{"formula": "hexagonal Ca₆GaN₅", "sg": "P6₃/mcm", "case": "neutral N vacancy defect (Vac_N)", "xc": "r2SCAN", "remark": "unsure", "net moment change per monovacancy (ΔM_vac) [μ_B]": 0.00}
{"formula": "monoclinic SFWO (Sr₂FeWO₆)", "sg": "P2₁/c", "case": "neutral Fe vacancy defect (Vac_Fe)", "xc": "r2SCAN+U", "net moment change per monovacancy (ΔM_vac) [μ_B]": 4}
{"formula": "hexagonal LiPt", "sg": "P6̄m2", "case": "neutral Li vacancy defect (Vac_Li)", "xc": "r2SCAN", "net moment change per monovacancy (ΔM_vac) [μ_B]": 0.00}
{"formula": "NiMn3Mo2N6", "sg": "R-3m", "case": "neutral N vacancy", "xc": "r2SCAN", "net moment change per monovacancy (ΔM_vac) [μ_B]": 0.03}